Calculated properties

| crystal | space group | system | functional | volume [Å³/atom] |
|---|---|---|---|---|
| Cr2F6KTl | I422 | - | r2SCAN+U | 15 |
| CrH2ORb | Cmcm | - | r²SCAN | 15 |
| BrO3SbTe | P3m1 | - | r2SCAN+rVV10 | 19 |
| Br5MnRb2 | P4/mmm | - | r²SCAN | 36 |
| AgNSc3 | Pm-3m | - | r²SCAN | 17 |
| F6FeHgRb | F-43m | - | r2SCAN+U | 17 |
| half-Heusler TiCoSb | F-43m | at 4 GPa | AM05 | 16 |
| C2HfSi | P-4m2 | (001) in-plane biaxial strain of -0.75% | LAK | 13 |